DFT results

We ran r²SCAN on orthorhombic Ni4Cu in Immm, No. 71 and found that its Drude plasma frequency is 6.17 eV, its r.m.s. Fermi speed is 4.02 ×10⁵ m/s, its figure of merit ρ0λ is 7.40 ×10⁻¹⁶ Ω m², its lowest Drude plasma frequency is 5.87 eV, its highest plasma frequency ωp in any direction is 6.66 eV and its resistivity–mean free path product along the best axis is 5.77 ×10⁻¹⁶ Ω m².
When tetragonal TaNb2Fe in I4/mmm, No. 139 is calculated with r²SCAN, the Drude plasma frequency is 4.96 eV, the r.m.s. Fermi speed is 4.65 ×10⁵ m/s, the figure of merit ρ0λ is 10.2 ×10⁻¹⁶ Ω m², the lowest Drude plasma frequency is 3.64 eV, the highest plasma frequency ωp in any direction is 5.50 eV and the resistivity–mean free path product along the best axis is 8.34 ×10⁻¹⁶ Ω m².
We ran r²SCAN on YNb2Co9 in R-3m and found that its Drude plasma frequency is 2.50 eV, its r.m.s. Fermi speed is 1.71 ×10⁵ m/s, its figure of merit ρ0λ is 15.9 ×10⁻¹⁶ Ω m², its lowest Drude plasma frequency is 2.24 eV, its highest plasma frequency ωp in any direction is 2.62 eV and its resistivity–mean free path product along the best axis is 14.4 ×10⁻¹⁶ Ω m².
When Y2ZrRu3 in Cmmm is calculated with r²SCAN, the Drude plasma frequency is 5.95 eV, the r.m.s. Fermi speed is 7.12 ×10⁵ m/s, the figure of merit ρ0λ is 10.3 ×10⁻¹⁶ Ω m², the lowest Drude plasma frequency is 5.91 eV, the highest plasma frequency ωp in any direction is 6.02 eV and the resistivity–mean free path product along the best axis is 9.99 ×10⁻¹⁶ Ω m².
We ran r²SCAN on tetragonal ordered SrMg0.5Zn1.5Si2 in P-4m2, No. 115 and found that its Drude plasma frequency is 4.64 eV, its r.m.s. Fermi speed is 9.34 ×10⁵ m/s, its figure of merit ρ0λ is 23.3 ×10⁻¹⁶ Ω m², its lowest Drude plasma frequency is 1.48 eV, its highest plasma frequency ωp in any direction is 5.59 eV and its resistivity–mean free path product along the best axis is 16.4 ×10⁻¹⁶ Ω m².
We ran r²SCAN on monoclinic Sc6C2OS3 in C2/m, No. 12 and found that its Drude plasma frequency is 3.88 eV, its r.m.s. Fermi speed is 5.27 ×10⁵ m/s, its figure of merit ρ0λ is 18.0 ×10⁻¹⁶ Ω m², its lowest Drude plasma frequency is 3.27 eV, its highest plasma frequency ωp in any direction is 4.23 eV and its resistivity–mean free path product along the best axis is 15.5 ×10⁻¹⁶ Ω m².
When YbPtSn in P-62m is calculated with r²SCAN, the Drude plasma frequency is 3.09 eV, the r.m.s. Fermi speed is 2.73 ×10⁵ m/s, the figure of merit ρ0λ is 15.4 ×10⁻¹⁶ Ω m², the lowest Drude plasma frequency is 2.80 eV, the highest plasma frequency ωp in any direction is 3.61 eV and the resistivity–mean free path product along the best axis is 12.1 ×10⁻¹⁶ Ω m².
When hexagonal YPt2Sn in P6_3/mmc, No. 194 is calculated with r²SCAN, the Drude plasma frequency is 4.77 eV, the r.m.s. Fermi speed is 6.39 ×10⁵ m/s, the figure of merit ρ0λ is 14.7 ×10⁻¹⁶ Ω m², the lowest Drude plasma frequency is 3.24 eV, the highest plasma frequency ωp in any direction is 5.38 eV and the resistivity–mean free path product along the best axis is 12.1 ×10⁻¹⁶ Ω m².
We ran r2SCAN+rVV10 on monoclinic Cu5Al2Te7 in C2, No. 5 and found that its Drude plasma frequency is 2.88 eV, its r.m.s. Fermi speed is 3.87 ×10⁵ m/s, its figure of merit ρ0λ is 25.6 ×10⁻¹⁶ Ω m², its lowest Drude plasma frequency is 2.68 eV, its highest plasma frequency ωp in any direction is 3.05 eV and its resistivity–mean free path product along the best axis is 22.6 ×10⁻¹⁶ Ω m².
When monoclinic Ir3Cu in C2/m, No. 12 is calculated with r²SCAN, the Drude plasma frequency is 6.04 eV, the r.m.s. Fermi speed is 5.31 ×10⁵ m/s, the figure of merit ρ0λ is 8.13 ×10⁻¹⁶ Ω m², the lowest Drude plasma frequency is 3.30 eV, the highest plasma frequency ωp in any direction is 7.43 eV and the resistivity–mean free path product along the best axis is 5.68 ×10⁻¹⁶ Ω m².
When CaY2ZrAs4 in P2/m is calculated with r²SCAN, the Drude plasma frequency is 1.99 eV, the r.m.s. Fermi speed is 5.40 ×10⁵ m/s, the figure of merit ρ0λ is 70.2 ×10⁻¹⁶ Ω m², the lowest Drude plasma frequency is 1.92 eV, the highest plasma frequency ωp in any direction is 2.04 eV and the resistivity–mean free path product along the best axis is 67.3 ×10⁻¹⁶ Ω m².
We ran r²SCAN on orthorhombic Ti2Co2In in Cmmm, No. 65 and found that its Drude plasma frequency is 3.73 eV, its r.m.s. Fermi speed is 3.77 ×10⁵ m/s, its figure of merit ρ0λ is 14.2 ×10⁻¹⁶ Ω m², its lowest Drude plasma frequency is 1.77 eV, its highest plasma frequency ωp in any direction is 4.57 eV and its resistivity–mean free path product along the best axis is 9.61 ×10⁻¹⁶ Ω m².
When trigonal ordered Hf0.25Ti0.75P in P3m1, No. 156 is calculated with r²SCAN, the Drude plasma frequency is 2.80 eV, the r.m.s. Fermi speed is 3.59 ×10⁵ m/s, the figure of merit ρ0λ is 24.2 ×10⁻¹⁶ Ω m², the lowest Drude plasma frequency is 2.06 eV, the highest plasma frequency ωp in any direction is 3.11 eV and the resistivity–mean free path product along the best axis is 20.8 ×10⁻¹⁶ Ω m².
We ran r²SCAN on tetragonal Li2Sr3 in P4_2/mnm, No. 136 and found that its Drude plasma frequency is 2.39 eV, its r.m.s. Fermi speed is 3.57 ×10⁵ m/s, its figure of merit ρ0λ is 33.6 ×10⁻¹⁶ Ω m², its lowest Drude plasma frequency is 2.36 eV, its highest plasma frequency ωp in any direction is 2.45 eV and its resistivity–mean free path product along the best axis is 31.3 ×10⁻¹⁶ Ω m².
When orthorhombic Ni3Cu2Ga8 in Cmmm, No. 65 is calculated with r²SCAN, the Drude plasma frequency is 6.16 eV, the r.m.s. Fermi speed is 7.71 ×10⁵ m/s, the figure of merit ρ0λ is 10.6 ×10⁻¹⁶ Ω m², the lowest Drude plasma frequency is 5.64 eV, the highest plasma frequency ωp in any direction is 6.59 eV and the resistivity–mean free path product along the best axis is 9.62 ×10⁻¹⁶ Ω m².
We ran r²SCAN on tetragonal ZrCuZn5 in P4/mmm, No. 123 and found that its Drude plasma frequency is 5.13 eV, its r.m.s. Fermi speed is 6.18 ×10⁵ m/s, its figure of merit ρ0λ is 12.5 ×10⁻¹⁶ Ω m², its lowest Drude plasma frequency is 4.96 eV, its highest plasma frequency ωp in any direction is 5.21 eV and its resistivity–mean free path product along the best axis is 12.3 ×10⁻¹⁶ Ω m².
When SrPtCuAl5 in Imm2 is calculated with r²SCAN, the Drude plasma frequency is 5.03 eV, the r.m.s. Fermi speed is 8.32 ×10⁵ m/s, the figure of merit ρ0λ is 17.2 ×10⁻¹⁶ Ω m², the lowest Drude plasma frequency is 4.65 eV, the highest plasma frequency ωp in any direction is 5.62 eV and the resistivity–mean free path product along the best axis is 14.0 ×10⁻¹⁶ Ω m².
When Sr2CuTaS5 in Cmc21 is calculated with r²SCAN, the Drude plasma frequency is 0.58 eV, the r.m.s. Fermi speed is 1.84 ×10⁵ m/s, the figure of merit ρ0λ is 289 ×10⁻¹⁶ Ω m², the lowest Drude plasma frequency is 0.33 eV, the highest plasma frequency ωp in any direction is 0.87 eV and the resistivity–mean free path product along the best axis is 148 ×10⁻¹⁶ Ω m².
We ran r2SCAN+rVV10 on rhombohedral Bi2SbTe in R-3m, No. 166 and found that its Drude plasma frequency is 8.48 eV, its r.m.s. Fermi speed is 11.6 ×10⁵ m/s, its figure of merit ρ0λ is 8.42 ×10⁻¹⁶ Ω m², its lowest Drude plasma frequency is 8.33 eV, its highest plasma frequency ωp in any direction is 8.78 eV and its resistivity–mean free path product along the best axis is 8.02 ×10⁻¹⁶ Ω m².
When tetragonal SrSc2Ni3 in P4/mmm, No. 123 is calculated with r²SCAN, the Drude plasma frequency is 5.08 eV, the r.m.s. Fermi speed is 5.22 ×10⁵ m/s, the figure of merit ρ0λ is 10.4 ×10⁻¹⁶ Ω m², the lowest Drude plasma frequency is 4.11 eV, the highest plasma frequency ωp in any direction is 5.50 eV and the resistivity–mean free path product along the best axis is 9.27 ×10⁻¹⁶ Ω m².
When TiW2Mn in F-43m is calculated with r²SCAN, the Drude plasma frequency is 4.30 eV, the r.m.s. Fermi speed is 4.46 ×10⁵ m/s and the figure of merit ρ0λ is 12.5 ×10⁻¹⁶ Ω m².
We ran r²SCAN on tetragonal Pr3Si2 in P4/mbm, No. 127 and found that its Drude plasma frequency is 2.05 eV, its r.m.s. Fermi speed is 2.52 ×10⁵ m/s, its figure of merit ρ0λ is 32.1 ×10⁻¹⁶ Ω m², its lowest Drude plasma frequency is 2.04 eV, its highest plasma frequency ωp in any direction is 2.09 eV and its resistivity–mean free path product along the best axis is 30.4 ×10⁻¹⁶ Ω m².
We ran r²SCAN on tetragonal RuRh6Pd in P4/mmm, No. 123 and found that its Drude plasma frequency is 7.05 eV, its r.m.s. Fermi speed is 4.93 ×10⁵ m/s, its figure of merit ρ0λ is 5.15 ×10⁻¹⁶ Ω m², its lowest Drude plasma frequency is 6.10 eV, its highest plasma frequency ωp in any direction is 7.48 eV and its resistivity–mean free path product along the best axis is 4.57 ×10⁻¹⁶ Ω m².
When HoMo6S8 in R-3 is calculated with r²SCAN, the Drude plasma frequency is 1.49 eV, the r.m.s. Fermi speed is 2.07 ×10⁵ m/s, the figure of merit ρ0λ is 47.0 ×10⁻¹⁶ Ω m², the lowest Drude plasma frequency is 1.03 eV, the highest plasma frequency ωp in any direction is 2.13 eV and the resistivity–mean free path product along the best axis is 22.9 ×10⁻¹⁶ Ω m².